Computed values

According to r²SCAN+rVV10, Li4CuNI2 [No. 71] has a conventional cell volume of 313.3 Å³, a number of formula units Z of 2 and a volume per atom of 19.58 Å³.
According to r2SCAN, SrPd5 [F-43m] has a unit-cell volume of 431.8 Å³ and a number of atoms in the cell of 24.
According to MACE-MPA-0 (machine-learned potential), MgAuIn [No. 216] has a unit-cell volume of 280.5 Å³ and a number of formula units Z of 4.
According to PBEsol, ThPt2Si2 [No. 129] has a conventional cell volume of 176.0 Å³ and a number of formula units Z of 2.
According to r²SCAN+SOC, MoPdGe [No. 189] has a cell volume of 136.1 Å³, a number of formula units Z of 3 and a volume per atom of 15.12 Å³.
According to PBE, TmCuP2Se6 [P31c] has a volume of the unit cell of 572.4 Å³, a number of atoms in the cell of 20 and a volume per atom of 28.62 Å³.
According to mBEEF, CdGeCl6 [No. 148] has a unit-cell volume (hexagonal axes, Z = 3) of 587.8 Å³.
According to HISS, LaPt3 [No. 221] has a cell volume (4 atoms) of 74.17 Å³ and a volume per atom of 18.54 Å³.
At the rSCAN level, TaMnCoAl [No. 216] shows a volume of the conventional unit cell (Z = 4) of 204.8 Å³.
According to PBE, ScPt2Al4 [No. 123] has a unit-cell volume of 116.7 Å³, a number of atoms in the cell of 7 and a volume per atom of 16.67 Å³.
At the MACE-MPA-0 (machine-learned potential) level, Li2TaNbO6 [No. 146] shows a conventional cell volume (hexagonal axes) of 350.6 Å³, a number of atoms in the cell of 30 and a volume per atom of 11.69 Å³.
According to r²SCAN+rVV10, ScPSe3S [No. 2] has a volume of the conventional unit cell of 294.6 Å³ and a number of atoms in the cell of 12.